First-principles data

With r2SCAN+U, we obtain for YFeF5 (C2/c) a bulk over shear modulus of 2.79, a longitudinal sound speed of 6.02 km/s, a transverse sound speed of 2.96 km/s, a mean sound speed of 3.33 km/s, a Debye temperature of 401 K and a minimum lattice thermal conductivity of 1.1 W/(m K). With r2SCAN, we obtain for CaSi(PO4)2 (C2/m) a bulk over shear modulus of 1.35, a longitudinal sound speed of 7.88 km/s, a transverse sound speed of 4.81 km/s, a mean sound speed of 5.31 km/s, a Debye temperature of 712 K and a minimum lattice thermal conductivity of 2.0 W/(m K). With r2SCAN, we obtain for V5Fe6Ni (Immm) (remark: metallic, and in good metals electrons carry most of the heat) a bulk over shear modulus of 1.59, a longitudinal sound speed of 5.89 km/s, a transverse sound speed of 3.44 km/s, a mean sound speed of 3.82 km/s, a Debye temperature of 491 K and a minimum lattice thermal conductivity of 1.3 W/(m K). Calculations on InRh4Te8 (F-43m) with r2SCAN+rVV10 (remark: metallic, and in good metals electrons carry most of the heat) yield a bulk over shear modulus of 5.15, a longitudinal sound speed of 3.11 km/s, a transverse sound speed of 1.22 km/s, a mean sound speed of 1.39 km/s, a Debye temperature of 136 K and a minimum lattice thermal conductivity of 0.34 W/(m K).